Computed values

GGA-PBEsol run on magnesium lanthanum arsenide (Mg₂LaAs₂) [P3̄m1, #164] finished: unit cell volume (Z = 1) = 117.8 Å³
r²SCAN run on calcium cobalt gallium carbide (Ca₂Co₂GaC) [Immm, #71] finished: unit cell volume = 213.7 Å³, number of atoms in the cell = 12
r²SCAN run on Fe₃Al₄ intermetallic [I4/mmm, #139] finished: unit cell volume (14 atoms) = 178.1 Å³, volume per atom = 12.72 Å³
r²SCAN run on Hf₃Ru₂ intermetallic [P4/mmm, #123] finished: unit cell volume (10 atoms) = 178.8 Å³, volume per atom = 17.88 Å³
GGA-PBE run on β-pyrochlore Os₂RbO₆ finished: unit cell volume = 1058 Å³, number of atoms in the cell = 72, volume per atom = 14.70 Å³
GGA-PBEsol run on AlB2-type CrB₂ [P6/mmm, #191] finished: unit cell volume (Z = 1) = 22.18 Å³
r²SCAN run on iron boride (FeB) [P6̄m2, #187] finished: unit cell volume (Z = 1) = 16.04 Å³
SevenNet-l3i5 (machine-learned potential) run on ScTi3Co6Ni2 [R3m] finished: unit cell volume (hexagonal axes) = 453.2 Å³, number of atoms in the cell = 36, volume per atom = 12.59 Å³
GGA-PBEsol run on Pd₆SiGe₂ [P6̄, #174] finished: unit cell volume (Z = 1) = 130.7 Å³
GGA-PBEsol run on In₄Cu₂SbPSe₄ [C222, #21] finished: unit cell volume = 621.9 Å³, number of atoms in the cell = 24
r²SCAN run on NbIn9 [P4/nmm] finished: unit cell volume (Z = 2) = 501.0 Å³, volume per atom = 25.05 Å³
r²SCAN run on GdCuGe [P-6m2] finished: unit cell volume = 59.61 Å³, number of formula units Z = 1, volume per atom = 19.87 Å³
r²SCAN run on TcP3 [Pnma] finished: unit cell volume = 266.4 Å³, number of formula units Z = 4
HSE run on Ba₂AuCuAl₆ intermetallic [R3̄m, #166] finished: unit cell volume (hexagonal axes, Z = 3) = 707.2 Å³
r²SCAN run on titanium nitride (Ti₆N) [R3̄, #148] finished: unit cell volume (hexagonal axes) = 322.6 Å³, number of atoms in the cell = 21
r²SCAN run on TiAu₄ intermetallic [I4/m, #87] finished: unit cell volume = 169.5 Å³, number of atoms in the cell = 10
GGA-PBE run on witherite (BaCO₃) [Pnma, #62] finished: unit cell volume = 322.8 Å³, number of atoms in the cell = 20, volume per atom = 16.14 Å³
OFR2 run on AuIn [P63/mmc] finished: unit cell volume (Z = 2) = 87.82 Å³
r²SCAN run on MgSnAsSb [R3m] finished: unit cell volume (hexagonal axes) = 371.1 Å³, number of formula units Z = 3, volume per atom = 30.93 Å³
r²SCAN run on Bi₂O₂S [Pnnm, #58] finished: unit cell volume (Z = 2) = 180.5 Å³
r2SCAN+U run on bismuth cobalt aluminum oxide (Bi₂CoAlO₆) [R3, #146] finished: unit cell volume (hexagonal axes, Z = 3) = 331.8 Å³
HSE run on Ga₆PAs₂Sb₃ [Cm, #8] finished: unit cell volume (Z = 2) = 606.0 Å³
SCAN+rVV10 run on TiHf₂S₅Se [Cm, #8] finished: unit cell volume (18 atoms) = 390.8 Å³, volume per atom = 21.71 Å³
r²SCAN run on NbZr4TiN6 [P4mm] finished: unit cell volume (Z = 1) = 137.6 Å³
MACE-MPA-0 (machine-learned potential) run on Ge9Si [R3m] finished: unit cell volume (hexagonal axes) = 690.9 Å³, number of atoms in the cell = 30
r²SCAN run on PtVO4 [I41md] finished: unit cell volume = 248.4 Å³, number of atoms in the cell = 24, volume per atom = 10.35 Å³
r²SCAN run on Cd4SSe3 [P3m1] finished: unit cell volume = 224.3 Å³, number of formula units Z = 1
AM05 run on fluorite HfO₂ finished: unit cell volume (Z = 4) = 126.5 Å³
HSE06+D3(BJ) run on C₂₂H₂F₁₀O₂Se₃ [P1̄, #2] (remark: doubtful: the cell isn't fully relaxed) finished: unit cell volume = 1057 Å³, number of atoms in the cell = 78
r²SCAN run on Pu₂TcIn intermetallic [P4/mmm, #123] finished: unit cell volume (Z = 1) = 91.08 Å³
GGA-PBE run on TiSiO4 [Cmmm] finished: unit cell volume = 112.3 Å³, number of formula units Z = 2, volume per atom = 9.360 Å³
r2SCAN+U+rVV10 run on thallium molybdenum chloride (Tl₃MoCl₅) [Cmme, #67] finished: unit cell volume (Z = 4) = 1009 Å³, volume per atom = 28.03 Å³